formula, space group, functional, result
monoclinic Mg3ZnO2S2, "C2, #5", PBEsol, conventional cell volume 256.0 Å³; number of formula units Z 2
monoclinic La2ScLuO6, "Pm, #6", PBE, conventional cell volume (Z = 1) 166.8 Å³
tetragonal VTiSi, "I4/mmm, #139", r2SCAN+SOC, conventional cell volume 171.7 Å³; number of formula units Z 4
inverse spinel CuCo2O4, "Imma, #74", r²SCAN, conventional cell volume (Z = 4) 268.5 Å³; volume per atom 9.590 Å³
RbSc2Hf5N8, R-3m, r²SCAN, "conventional cell volume (hexagonal axes, 48 atoms) 602.9 Å³"
hexagonal CuIr, "P-6m2, #187", PET-OMAD-S (machine-learned potential), conventional cell volume 25.93 Å³; number of atoms in the cell 2; volume per atom 12.96 Å³
Li2HgTe2, I4/mmm, PBEsol+D3(BJ), conventional cell volume (Z = 2) 272.6 Å³; volume per atom 27.26 Å³
tetragonal RbLuTa2O7, "I-4m2, #119", HSE06, conventional cell volume 301.0 Å³; number of atoms in the cell 22
zinc-blende TiC, -, PBEsol, conventional cell volume 102.8 Å³; number of atoms in the cell 8
ZrOsSi, P-62m, r²SCAN, conventional cell volume 143.3 Å³; number of formula units Z 3
trigonal In6P3AsSb2, "P3m1, #156", SG4, conventional cell volume 344.0 Å³; number of atoms in the cell 12
CuAu-I Ga0.5Al0.5As, -, PBEsol, conventional cell volume (4 atoms) 91.07 Å³